LDA predicts that Sb-doped Ag (dilute limit, −0.5 GPa, 250 °C) (remark: positive pressure is hydrostatic tension) has a binding energy of a vacancy to the solute of 0.399 eV, an exchange barrier Eex of 0.546 eV, an effective attempt frequency of 2.33 THz and a log10 of the impurity diffusion coefficient in cm² s⁻¹ of -17.72.